DFT results

Hf2InC (hafnium indium carbide) (space group R-3m, no. 166) / DFT-r2SCAN / density of electronic states g(E) within roughly 0.2 eV on either side of the Fermi level 0.214 states/eV per atom / Fermi-surface average of vF 6.913 10⁵ m/s
Zr-Pd-Al compound Zr2PdAl3 (space group R-3m, no. 166), [1-100] axis strained uniaxially by -1.5% / DFT (LDA) / density of electronic states g(E) within roughly 0.2 eV on either side of the Fermi level 1.012 states/eV per atom
V-Mo compound V3Mo2 (space group I4/mmm, no. 139) / r2SCAN+D3(BJ) / density of electronic states g(E) within roughly 0.2 eV on either side of the Fermi level 0.957 states/eV per atom
HfMo2C2N (space group P3m1) / optB86b-vdW / density of electronic states g(E) within roughly 0.2 eV on either side of the Fermi level 0.332 states/eV per atom
L12 Pt3Ag, uniaxial [110] strain of +2%, laterally clamped / optB88-vdW / density of electronic states g(E) within roughly 0.2 eV on either side of the Fermi level 1.000 states/eV per atom / Fermi-surface average of vF 3.890 10⁵ m/s / E_strained − E_unstrained 5.524 meV atom⁻¹ / uniaxial stress (tension positive) 5.103 GPa
Ta-Mn-Ir compound Ta5Mn4Ir (space group P4/mmm, no. 123) / vdW-DF2 / density of electronic states g(E) within roughly 0.2 eV on either side of the Fermi level 0.679 states/eV per atom
La-Ir compound La2Ir (space group P-3m1, no. 164) / DFT-HSE06 / density of electronic states g(E) within roughly 0.2 eV on either side of the Fermi level 0.623 states/eV per atom / Fermi-surface average of vF 4.814 10⁵ m/s
Ba2MnVO6 (barium manganese vanadium oxide) (space group Fm-3m, no. 225), pressurized to 10 GPa / DFT-r2SCAN (remark: doubtful) / density of electronic states g(E) within roughly 0.2 eV on either side of the Fermi level 0.260 states/eV per atom / spin polarisation in the vicinity of the Fermi level -55.87 % / maximum site-projected spin moment 2.507 μB
Nb-Fe-Ni compound NbFe2Ni5 (space group I4/mmm, no. 139) / DFT-r2SCAN / density of electronic states g(E) within roughly 0.2 eV on either side of the Fermi level 0.627 states/eV per atom / spin polarisation in the vicinity of the Fermi level -75.33 % / Hill-averaged shear modulus GH 81.83 GPa / VRH-averaged elastic modulus E 216.2 GPa / elastic stiffness coefficient c11 353.4 GPa / elastic stiffness coefficient c12 80.55 GPa
Zr-Ag compound ZrAg3 (space group P4/nmm, no. 129) / DFT-HSE06 / density of electronic states g(E) within roughly 0.2 eV on either side of the Fermi level 0.351 states/eV per atom
V3Ir2 (space group P4/mmm) / DFT-r2SCAN / density of electronic states g(E) within roughly 0.2 eV on either side of the Fermi level 0.962 states/eV per atom
Ti-W-Co compound Ti4WCo5 (space group P4/mmm, no. 123) / AM05 / density of electronic states g(E) within roughly 0.2 eV on either side of the Fermi level 1.165 states/eV per atom / maximum site-projected spin moment 0.290 μB